Simulation summary

* ferroelectric LiTaO₃ (space group No. 161): PBEsol (remark: doubtful) m_e* 0.94 mₑ
* C₁₆H₁₁BrO (space group No. 14), at 3 GPa: rVV10 (remark: doubtful: the cell isn't fully relaxed) m_e* 4.37 mₑ
* ilmenite ZnSnO₃, at 10 GPa: HSE06 m_e* 0.25 mₑ
* Sr6ZrSe8 (space group Fm-3m): r2SCAN m_e* 0.78 mₑ
* Ba4S3Se (space group Pm-3m): r2SCAN m_e* 0.44 mₑ
* sodium indium uranium chloride (Na₂InUCl₈) (space group No. 10): r²SCAN+U m_e* 0.80 mₑ
* calcium lead aluminum oxide (CaPbAl₂O₅) (space group No. 8): WC m_e* 0.43 mₑ
* In3VO4 (space group Imm2): r2SCAN m_e* 0.77 mₑ
* Y5InN6 (space group P2/m): r2SCAN m_e* 0.28 mₑ
* C₁₃H₁₁BrN₂O₃S (space group No. 4): r²SCAN+rVV10 m_e* 14.00 mₑ
* C₁₃H₁₄N₂O₆S (space group No. 2): r²SCAN+rVV10 m_e* 7.10 mₑ
* C₁₁H₁₅BO₃ (space group No. 2): r²SCAN+rVV10 m_e* 4.00 mₑ
* gold aluminum sulfide (AuAlS₂) (space group No. 166): rev-vdW-DF2 m_e* 0.31 mₑ
* rubidium platinum phosphide (Rb₄PtP₂) (space group No. 166): r²SCAN+rVV10 m_e* 1.70 mₑ
* Rb4Mg2PbSn (space group Amm2): r2SCAN m_e* 0.14 mₑ
* IrP₂O₇ (space group No. 2): r2SCAN m_e* 16.00 mₑ